Computed values

kyawthuite (BiSbO4) (C2/c) by BLYP -> electronic dielectric constant 5.54
triclinic C16H9F4IN4O (P-1) by r2SCAN+rVV10 -> I quadrupolar coupling constant CQ (absolute value) 2168 MHz, max. NQR freq. (I) 650 MHz
Ni3O4 (Cmmm) by r2SCAN+U -> atomic volume 10 A^3/atom
film of a-Si0.7Y0.3O1.59N0.18 on GaN by r2SCAN with hybrid band edges (remark: a learned potential made the glass; this method failed a lab check: barrier for electrons) -> conduction-band offset ΔEc (Si0.7Y0.3O1.59N0.18 relative to GaN) 3.25 eV